Calculated properties

- K2TlYCl6 (potassium thallium yttrium chloride) [P2_1/c]: r²SCAN+rVV10 ⟨q_Bader⟩(K) 0.87 e, ⟨q_Bader⟩(Tl) 0.75 e, ⟨q_Bader⟩(Y) 2.18 e, ⟨q_Bader⟩(Cl) -0.78 e
- Sc4Ni2RuIn intermetallic [R-3m]: r2SCAN meta-GGA ⟨q_Bader⟩(Sc) 1.48 e, ⟨q_Bader⟩(Ni) -1.30 e, ⟨q_Bader⟩(Ru) -2.03 e, ⟨q_Bader⟩(In) -1.28 e
- Ca2Pt3Ga5 intermetallic [Ibam]: r2SCAN meta-GGA ⟨q_Bader⟩(Ca) 1.43 e, ⟨q_Bader⟩(Pt) -1.34 e, ⟨q_Bader⟩(Ga) 0.23 e
- BaAs2Se4 [Cc]: r²SCAN+rVV10 ⟨q_Bader⟩(Ba) 1.49 e, ⟨q_Bader⟩(As) 0.47 e, ⟨q_Bader⟩(Se) -0.61 e
- Hf2Rh3Sn intermetallic [P-3m1]: r2SCAN meta-GGA ⟨q_Bader⟩(Hf) 1.73 e, ⟨q_Bader⟩(Rh) -1.20 e, ⟨q_Bader⟩(Sn) 0.13 e
- Rb2KOsO4 [I4/mmm]: r2SCAN meta-GGA ⟨q_Bader⟩(Rb) 0.85 e, ⟨q_Bader⟩(K) 0.85 e, ⟨q_Bader⟩(Os) 1.83 e, ⟨q_Bader⟩(O) -1.10 e
- half-Heusler DyNiSb: r2SCAN meta-GGA ⟨q_Bader⟩(Dy) 1.51 e, ⟨q_Bader⟩(Ni) -0.71 e, ⟨q_Bader⟩(Sb) -0.81 e
- C17H11Cl3N2O3 [P-1]: r²SCAN+rVV10 ⟨q_Bader⟩(C) 0.30 e, ⟨q_Bader⟩(H) 0.15 e, ⟨q_Bader⟩(O) -1.19 e, ⟨q_Bader⟩(N) -1.29 e, ⟨q_Bader⟩(Cl) -0.20 e